ThCr2Si2-type Ru2BaAs2 / SCAN / D(E) averaged from about 0.2 eV below to about 0.2 eV above EF 0.332 states/eV per atom